Simulation summary

| formula | symmetry | method | result |
|---|---|---|---|
| CaHfIr | P4/nmm | r2SCAN | DOS at EF with SOC 1.27 per eV per atom; atomization energy per atom with SOC 5.50 eV atom⁻¹ |
| RhPt3Sb4 | P2/m, monoclinic | r2SCAN | DOS at EF with SOC 0.41 per eV per atom |
| ScRh3Sn2 | P-3m1, trigonal | r2SCAN | DOS at EF with SOC 0.63 per eV per atom |
| Mg14ZnBi | P-6m2, hexagonal | r2SCAN | DOS at EF with SOC 0.37 per eV per atom |
| PrIrGe2 | Immm, orthorhombic | r2SCAN | DOS at EF with SOC 0.36 per eV per atom |
| BaPt4Sn2 | I4/mcm, tetragonal | r2SCAN | DOS at EF with SOC 0.47 per eV per atom |
| La4NiSn | P21/m | r2SCAN | DOS at EF with SOC 0.68 per eV per atom |
| Mo6AlSn | Pm-3, cubic | r2SCAN | DOS at EF with SOC 0.55 per eV per atom |